Computed values

| compound | symmetry | theory | result |
|---|---|---|---|
| NbWNi6 | No. 25 | r²SCAN | unit cell volume (Z = 1) 94.32 Å³; volume per atom 11.79 Å³ |
| LaNi2In2B | No. 123 | r²SCAN | unit cell volume 105.2 Å³; number of formula units Z 1; volume per atom 17.53 Å³ |
| Li2TlSbBr6 | R-3 | HSE | unit-cell volume (hexagonal axes, Z = 3) 1008 Å³ |
| Sr2HfBiO6 | No. 14 | GGA-PBEsol | unit cell volume 288.5 Å³; number of formula units Z 2 |
| TiTaNbC3 | No. 156 | DFT-LDA | unit cell volume 62.68 Å³; number of formula units Z 1 |
| C20H12Br2N4O4 | No. 9 | SevenNet-l3i5+D3(BJ) (machine-learned potential) | unit cell volume 1797 Å³; number of atoms in the cell 168; volume per atom 10.70 Å³ |
| Sr2PtCuP2 | No. 187 | r²SCAN | conventional cell volume 128.3 Å³; number of atoms in the cell 6 |
| GaB2P3 | No. 119 | GGA-PBE | conventional cell volume (Z = 2) 172.9 Å³ |
| Ca5As3H | No. 193 | GGA-PBEsol | unit cell volume 398.7 Å³; number of formula units Z 2 |
| CuMn2Br6 | Ibam | r²SCAN+U+rVV10 | unit cell volume 1072 Å³; number of formula units Z 4 |
| FrCdCl3 | No. 221 | LAK | volume of the unit cell 150.8 Å³; number of atoms in the cell 5 |
| beta-trilithium antimonide | - | MACE-MPA-0 (machine-learned potential) | conventional cell volume (16 atoms) 282.2 Å³ |